Computed values

Q: What does PBEsol give for Rb2PtI6 (rubidium hexaiodoplatinate(IV)) (#225)?
A: The cell volume V (36 atoms) is 1384 Å³.

Q: What does r²SCAN give for LuTa2C3 (#71)?
A: The volume of the unit cell (Z = 2) is 142.6 Å³.

Q: What does vdW-DF-cx give for SrAg5 (F-43m)?
A: The unit cell volume (24 atoms) is 484.6 Å³ and the volume per atom is 20.19 Å³.

Q: What does PBE give for PbSi3 (#164)?
A: The unit cell volume is 199.5 Å³ and the number of formula units Z is 2.

Task: estimate the PET-OMat-S (machine-learned potential) result for NbCu2 (#227).
Answer: cell volume V (Z = 8) 333.6 Å³

Q: What does r²SCAN give for NbNi4Al5 (#123)?
A: The cell volume (Z = 1) is 127.0 Å³.

Task: estimate the r²SCAN result for Nd2PtCu (#38).
Answer: volume of the conventional unit cell (8 atoms) 192.5 Å³

Task: estimate the PBE result for BPSe4 (#82).
Answer: unit-cell volume (12 atoms) 287.3 Å³